Q: What does DFT-LDA give for D019 Co₃Pt?
A: The net moment per formula unit is 5.43 μB.